First-principles data

[r²SCAN] cubic SrAg₃O₄ (strontium silver oxide) (space group Pm-3n): unit cell volume (16 atoms) = 222.4 Å³
[PET-OMAD-S (machine-learned potential)] monoclinic Y₂InAlN₄ (yttrium indium aluminum nitride) (space group P2/m): unit cell volume = 98.72 Å³, number of atoms in the cell = 8
[PBE] monoclinic PbGe₅ (lead germanide) (space group P2₁): unit cell volume = 290.3 Å³, number of atoms in the cell = 12
[r2SCAN+rVV10] orthorhombic lithium cuprate (Li₂CuO₂) (space group Immm): unit cell volume (10 atoms) = 96.20 Å³, volume per atom = 9.620 Å³
[MACE-MPA-0 (machine-learned potential)] Zn4S3Te (space group P3m1): unit cell volume = 178.4 Å³, number of atoms in the cell = 8
[r2SCAN+rVV10] CsTlCl2 (space group R-3m): unit cell volume (hexagonal axes, 12 atoms) = 437.9 Å³
[r²SCAN] tetragonal Y-Ag-Zn compound Y₃AgZn₂ (space group P4/mmm): unit cell volume = 138.0 Å³, number of formula units Z = 1, volume per atom = 23.00 Å³
[PBEsol] tetragonal Ba-Ga compound BaGa₆ (space group P4/mmm): unit cell volume (7 atoms) = 150.7 Å³